Calculated properties

We ran r2SCAN+rVV10 on BiOS in P21/m (no spin) and found that its volume is 20 Å³/atom.
When zinc blende cadmium sulfide in No. 216 (-1% biaxial strain in the (110) plane) is calculated with DFT (PBEsol), the lowest optical phonon at the zone centre (negative if imaginary) is 237.2 cm⁻¹, the mean lattice thermal conductivity at 300 K is 14.27 W/(m K) and the mean lattice thermal conductivity at 300 K with a single isotope of each element is 15.05 W/(m K). Measurements on unstrained CdS (P63mc) find a thermal conductivity of 0.2 W/(cm K) (300 K).
When the (100) facet of MoNb5Ti2 in No. 139 (6.8 Å film) is calculated with DFT (r2SCAN), the density of states within about 0.2 eV of the Fermi level is 1.228 states/eV per atom.
When CrNb2V3 in No. 166 is calculated with DFT (r2SCAN), the resistivity times mean free path along worst axis is 21.8 ×10⁻¹⁶ Ω m².
We ran r2SCAN+rVV10 with HSE06 band edges on the Cu vacancy (V_Cu) in C24H18Cu2I2N4O3 in No. 5 (in equilibrium with the phases into which the crystal would decompose) (remark: further charges may be stable) and found that its formation energy with Fermi level at valence band top (charge -1) is 1.50 eV.
When BiO7Sr4 in No. 4 is calculated with DFT (r2SCAN), the net moment is 0.1 μB/atom.
When Cu2CdGeTe2Se2 in Fmm2 is calculated with r2SCAN+rVV10, the states at the Fermi level per eV per atom of its element (Cu 3d) is 0.008, the states at the Fermi level per eV per atom of its element (Cd 4d) is 0.00, the states at the Fermi level per eV per atom of its element (Ge 4s) is 0.001, the states at the Fermi level per eV per atom of its element (Ge 4p) is 0.00, the states at the Fermi level per eV per atom of its element (Te 5s) is 0.00 and the states at the Fermi level per eV per atom of its element (Te 5p) is 0.012.
We ran DFT (r2SCAN) on AuO in No. 15 (at 300 K) and found that its lattice thermal conductivity is 16 W/(m K), its isotopically pure lattice thermal conductivity is 16 W/(m K), its lattice thermal conductivity in 100 nm grains is 9.9 W/(m K), its lattice thermal diffusivity is 7.5 mm²/s, its isochoric heat capacity is 2.07 MJ/(m³ K) and its heat capacity weighted anharmonic linewidth percent of frequency is 0.77.
When C3H3N3S3 in P-1 is calculated with HSE12s, the calculated smallest direct gap is 3.175 eV.
When Ba2Mg16Ga in R3m is calculated with DFT (r2SCAN), the field gradient Vzz (Ga) is -3.41 ×10²¹ V/m², the field gradient's asymmetry (Ga) is 0.00, the quadrupole coupling size (Ga) is 14.1 MHz and the highest NQR line (Ga) is 7.06 MHz.
We ran PET-MAD-S 1.6 (machine-learned potential) on C2GeHf3 in No. 194 and found that its volume is 15 Å³/atom.
We ran r2SCAN+rVV10 on the (-111) surface of C13H13AgN4O3S in P-1 (ending in H (out of C2H) over O (out of OH), half a plane of C2H2, H (out of OH), 2 C (out of C2H) and H) and found that its surface energy is 0.1 J/m2.
We ran r2SCAN+U on Ba3CuO8Ti2 in No. 12 and found that its magnetisation is 0.053 T.
We ran r2SCAN+rVV10 with HSE06 band edges on O at the As position (O_As) in Ag3As2K3 in No. 166 (in the growth that favours it most) and found that its formation energy with Fermi level at valence band top (charge +1) is 1.22 eV, its formation energy with Fermi level at valence band top (charge 0) is 2.77 eV, its formation energy with Fermi level at valence band top (charge -1) is 4.06 eV and its formation energy with Fermi level at valence band top (charge -2) is 6.51 eV.
We ran DFT (PBEsol) on C2CrN4Nb4V in No. 8 and found that its volume is 10 Å³/atom.
When La2NiO4 in P42/ncm is calculated with r2SCAN+U, the rms displacement at 298 K (La, c) is 0.062 Å, the rms displacement at 298 K (La, perpendicular to c) is 0.080 Å, the rms displacement at 298 K (Ni, c) is 0.097 Å, the rms displacement at 298 K (Ni, perpendicular to c) is 0.057 Å, the rms displacement at 298 K (O, c) is 0.093 Å and the rms displacement at 298 K (O, perpendicular to c) is 0.098 Å.
We ran DFT (r2SCAN) on NiPd2Zn3 in No. 164 and found that its interband ε2 (0.5 eV) is 41, its interband ε2 (0.75 eV) is 25, its interband ε2 (1 eV) is 15, its interband ε2 (1.25 eV) is 13, its interband ε2 (1.5 eV) is 13 and its interband ε2 (2 eV) is 13.
We ran rVV10 on a 2D sheet of HfSe3TeZr in No. 12 (2 layers) (remark: doubtful: differences from other cells or methods may come from unequal k-meshes, smearings or other settings) and found that its cleavage energy is 0.4 J/m2.
We ran DFT (r2SCAN) on Cu2ZrTeSeS in C2/m and found that its electron mass (along b) is 0.41 m_e, its electron mass (at 3° from the normal to the bc plane) is 1.2 m_e and its electron mass (at 3° from c) is 2.6 m_e.
We ran r2SCAN+rVV10 on Ca2P2Sr in No. 164 (at 600 K) and found that its cubic forces at classical thermal displacements percent of harmonic is 25, its four phonon percent of heat carrying phonons scattering is 12 and its tunnelling percent of conductivity is 8.
When CCoZr in No. 189 is calculated with DFT (r2SCAN), the mean Bader charge (Zr) is 1.73 e, the mean Bader charge (Co) is -0.08 e and the mean Bader charge (C) is -1.65 e.
When Cl at the S position (Cl_S) in orthorhombic perovskite calcium zirconium sulfide (site 4c at 0.46 0.25 0.63, in the growth that favours it most) is calculated with r2SCAN with HSE06 band edges, the formation energy with Fermi level at valence band top (charge +1) is -1.31 eV and the formation energy with Fermi level at valence band top (charge 0) is 0.72 eV.
We ran r2SCAN with spin–orbit coupling on electron transport in CuHfSe3Tl in No. 63 (remark: The undoped crystal's own electrons and holes change the coefficient by 10 μV/K or more up to 10¹⁸ per cm³ at 600 K and up to 10¹⁹ at 900 K, and the second set's often at heavier doping and lower temperature too. Those values hang on the gap, and on giving electrons and holes the same relaxation time. r2SCAN usually makes a gap too narrow. HSE06 gives these bands a gap of 1.19 eV) and found that its Seebeck coefficient at 900 K (doping 1e+18 per cm³) is -101 μV/K, its Seebeck coefficient at 900 K (doping 1e+19 per cm³) is -435 μV/K, its Seebeck coefficient at 900 K (doping 1e+20 per cm³) is -333 μV/K and its Seebeck coefficient at 900 K (doping 1e+21 per cm³) is -139 μV/K.
We ran DFT (r2SCAN) on C at the N position paired with the B vacancy (C_N–V_B) in boron nitride in No. 216 (remark: C_N–v_B can rearrange into a lower defect) and found that its binding energy (positive if they attract) (C_N(0) + v_B(0) → C_N–v_B(0)) is 1.90 eV, its binding energy (positive if they attract) (C_N(-1) + v_B(0) → C_N–v_B(-1)) is 0.99 eV and its binding energy (positive if they attract) (C_N(-1) + v_B(-1) → C_N–v_B(-2)) is 0.45 eV.
We ran PET-MAD-S 1.6 (machine-learned potential) on delafossite CuInO2 in R-3m (+3.6% shear strain between [11-20] and [1-100]) and found that its lowest optical phonon at the zone centre (negative if imaginary) is 122.8 cm⁻¹.
We ran DFT (r2SCAN) on Al2Au3 in No. 62 and found that its electrons per atom (filled shells, Au 5d) is 9.6, its band centre from the Fermi level (filled shells, Au 5d) is -5.42 eV, its electrons per atom (filled shells, Al 3p) is 2.3 and its band centre from the Fermi level (filled shells, Al 3p) is -4.22 eV.
When Sr2Cu4AsP3 in P-4m2 is calculated with DFT (r2SCAN), the interband ε2 (0.5 eV) is 36, the interband ε2 (0.75 eV) is 20, the interband ε2 (1 eV) is 14, the interband ε2 (1.25 eV) is 6.3, the interband ε2 (1.5 eV) is 4.4 and the interband ε2 (2 eV) is 3.7.
When calcium chloride in No. 61 is calculated with DFT (r2SCAN), the elastic constant (C44) is 19.3 GPa, the elastic constant (C55) is 15.8 GPa and the elastic constant (C66) is 15.1 GPa.
We ran DFT (r2SCAN) on melt-quenched amorphous FeNiB (atomic ratio Fe:Ni:B = 46:39:15) (remark: a learned potential made the glass; some cells are partly ordered) and found that its harmonic heat capacity (500 K) is 0.471 J/(g K) and its harmonic heat capacity (600 K) is 0.477 J/(g K).
We ran r2SCAN+rVV10 on C7H3CdNO4 in No. 14 and found that its energy of formation is -0.5 eV/atom.
When electron transport in Ge2S2Te in No. 9 is calculated with r2SCAN with spin–orbit coupling, the Seebeck coefficient at 900 K (doping 1e+18 per cm³) is -724 μV/K, the Seebeck coefficient at 900 K (doping 1e+19 per cm³) is -531 μV/K, the Seebeck coefficient at 900 K (doping 1e+20 per cm³) is -335 μV/K and the Seebeck coefficient at 900 K (doping 1e+21 per cm³) is -146 μV/K.
When amorphous Ta44Si37Hf19 oxide is calculated with r2SCAN+rVV10 (remark: a learned potential made the glass; this method failed its lab check; its conductivities tend to be low), the Allen-Feldman thermal conductivity (600 K) is 0.726 W/(m K).